First-principles data

Crystal; Symmetry; Functional; Average Bader volume per Zr atom [Å³]; Average Bader volume per Pd atom [Å³]; Average Bader volume per Sn atom [Å³]
Pd6SnZr; P4/mmm; r²SCAN; 12.3; 16.6; 15.8